At the MACE-MPA-0 (machine-learned potential) level, a Hg_In center in monoclinic Ag₅InSn (C2/c) (1 out of 4) shows a substitutional energy of 0.26 eV.
At the DFT (PBEsol) level, rhombohedral Sc₄S (R3̄m) (under 2 GPa) shows a near-Fermi-level density of states (DOS, window half-width ≈ 0.2 eV) of 1.285 states/eV per atom.